HSE06 hybrid DFT run on TiTaAl2 [No. 65] finished: unit cell volume (8 atoms) = 130.2 Å³, volume per atom = 16.28 Å³
MS2 run on galena (lead sulfide) [No. 225] finished: unit cell volume (Z = 4) = 208.2 Å³
PET-OMAD-S (machine-learned potential) run on Ba2LaNbO6 [No. 12] finished: unit cell volume = 321.7 Å³, number of atoms in the cell = 20
r2SCAN meta-GGA run on Li3Ga [Fm-3m] finished: conventional cell volume = 254.7 Å³, number of formula units Z = 4, volume per atom = 15.92 Å³
DFT (PBEsol) run on InBSbAs [No. 25] finished: volume of the conventional unit cell (Z = 1) = 91.89 Å³, volume per atom = 22.97 Å³
DFT (PBEsol) run on TaNi3 [No. 59] finished: volume of the conventional unit cell = 95.08 Å³, number of formula units Z = 2
optB86b-vdW run on MoI2 (molybdenum diiodide) [No. 64] finished: cell volume (Z = 24) = 2501 Å³, volume per atom = 34.73 Å³
r2SCAN meta-GGA run on HfMoNb [No. 129] finished: conventional cell volume = 110.3 Å³, number of formula units Z = 2
DFT (PBEsol) run on cobalt pentlandite (Co9S8) finished: volume of the unit cell = 896.7 Å³, number of formula units Z = 4
PBE+SOC run on cubic perovskite CsHgF3 finished: cell volume V (Z = 1) = 98.17 Å³
r²SCAN+U+rVV10 run on NiO2 [R-3m] finished: unit-cell volume (hexagonal axes) = 95.49 Å³, number of atoms in the cell = 9
PET-OMAD-S (machine-learned potential) run on ordered SrCl1.5I0.5 [No. 187] finished: unit cell volume = 251.7 Å³, number of atoms in the cell = 6, volume per atom = 41.95 Å³
r²SCAN+SOC run on LaThRu6B4 [No. 191] finished: conventional cell volume = 162.3 Å³, number of formula units Z = 1, volume per atom = 13.53 Å³
r2SCAN meta-GGA run on triclinic silver dimolybdate finished: unit cell volume = 297.2 Å³, number of atoms in the cell = 22
r²SCAN+rVV10 run on MgInGaSe4 [No. 82] finished: unit cell volume (14 atoms) = 377.2 Å³
r²SCAN+rVV10 run on Tl2SnTe2 [Cm] finished: cell volume V (Z = 6) = 992.1 Å³
PET-MAD-S 1.6 (machine-learned potential) run on SrCaCu2As2 [No. 164] finished: unit cell volume = 126.3 Å³, number of formula units Z = 1
PET-OMat-S (machine-learned potential) run on ordered Ge0.1875Si0.8125 [No. 6] finished: unit-cell volume = 335.1 Å³, number of atoms in the cell = 16, volume per atom = 20.95 Å³
MACE-MPA-0 (machine-learned potential) run on NiTi2 [No. 225] finished: cell volume V = 194.7 Å³, number of atoms in the cell = 12, volume per atom = 16.22 Å³
DFT (PBE) run on HfWO4 [No. 123] finished: volume of the unit cell = 63.41 Å³, number of atoms in the cell = 6, volume per atom = 10.57 Å³
r2SCAN meta-GGA run on NbOsB2 [Amm2] finished: volume of the unit cell = 84.64 Å³, number of formula units Z = 2
r2SCAN meta-GGA run on Mg2Ag3Au4 [No. 12] finished: unit cell volume = 311.6 Å³, number of formula units Z = 2, volume per atom = 17.31 Å³
OFR2 run on Ba2SrZr3O9 [P3m1] (remark: doubtful) finished: conventional cell volume (Z = 1) = 217.5 Å³, volume per atom = 14.50 Å³
SevenNet-0 (machine-learned potential) run on Na2TaNbO6 [No. 146] finished: volume of the unit cell (hexagonal axes) = 371.7 Å³, number of formula units Z = 3
DFT (PBE) run on Mg4HgO5 [No. 166] finished: volume of the unit cell (hexagonal axes) = 319.2 Å³, number of formula units Z = 3
DFT-LDA run on BiLiOS [P4/nmm] finished: unit cell volume (Z = 2) = 124.5 Å³
r2SCAN meta-GGA run on Li2AgAlP2 [P-4m2] finished: unit-cell volume (6 atoms) = 98.28 Å³
DFT (PBEsol) run on BaOsF6 [No. 166] finished: unit cell volume (hexagonal axes) = 349.9 Å³, number of atoms in the cell = 24, volume per atom = 14.58 Å³
WC run on BaSrZnAg [F-43m] finished: unit cell volume = 453.4 Å³, number of formula units Z = 4
r²SCAN+D4 run on SOCl2 (thionyl chloride) [No. 14] finished: unit cell volume (16 atoms) = 402.7 Å³, volume per atom = 25.17 Å³
r2SCAN meta-GGA run on cubic germanium telluride finished: cell volume V = 212.9 Å³, number of formula units Z = 4
r²SCAN+rVV10 run on BiCu2InTe4 [P1] finished: conventional cell volume = 1880 Å³, number of formula units Z = 8